{"formula": "rocksalt strontium oxide", "xc": "r2SCAN", "cell volume [Å³]": 137.4, "number of formula units Z": 4}
{"formula": "tetragonal Al3P2N", "sg": "No. 115", "xc": "r2SCAN0", "cell volume [Å³]": 194.9, "number of formula units Z": 2, "volume per atom [Å³]": 16.24}
{"formula": "tetragonal ZrSe2 (zirconium diselenide)", "sg": "No. 137", "xc": "GFN1-xTB (tight binding)", "cell volume (6 atoms) [Å³]": 143.1}
{"formula": "LiNbO3-type magnesium metasilicate", "xc": "MACE-MPA-0 (machine-learned potential)", "cell volume (hexagonal axes) [Å³]": 259.5, "number of atoms in the cell": 30}
{"formula": "orthorhombic beryllium silicon nitride", "xc": "optB86b-vdW", "cell volume (16 atoms) [Å³]": 134.9}
{"formula": "orthorhombic Si3C2Ge", "sg": "No. 44", "xc": "PET-OMAD-S (machine-learned potential)", "cell volume [Å³]": 156.8, "number of formula units Z": 2}
{"formula": "orthorhombic Mg2SnO4 (magnesium orthostannate)", "sg": "No. 55", "xc": "MACE-MPA-0 (machine-learned potential)", "cell volume [Å³]": 161.6, "number of formula units Z": 2}
{"formula": "monoclinic CoFeBa4O6", "sg": "No. 12", "xc": "r2SCAN", "cell volume [Å³]": 409.5, "number of atoms in the cell": 24}
{"formula": "tetragonal In2At3", "sg": "No. 141", "xc": "LDA", "cell volume [Å³]": 759.9, "number of formula units Z": 4, "volume per atom [Å³]": 38.00}
{"formula": "tetragonal SnV3", "sg": "No. 123", "xc": "LDA", "cell volume [Å³]": 57.70, "number of atoms in the cell": 4}
{"formula": "monoclinic AlNbO4", "sg": "C2/m", "xc": "PBEsol", "cell volume (Z = 4) [Å³]": 281.9}
{"formula": "orthorhombic Al2MoTi", "sg": "No. 44", "xc": "r2SCAN", "cell volume [Å³]": 124.0, "number of formula units Z": 2, "volume per atom [Å³]": 15.50}